crystal; space group; case; functional; superconducting temperature with 0.05 electrons per atom in r2SCAN [K]; superconducting temperature by anisotropic theory with 0.05 electrons per atom in r2SCAN [K]; electron-phonon coupling λ with 0.05 electrons per atom in r2SCAN; logarithmic mean energy of the phonons that couple with 0.05 electrons per atom in r2SCAN [meV]
berndtite (SnS2); #164; carriers: electrons, per-atom: 0.05; r²SCAN; 5.7; 5.7; 0.62; 20.9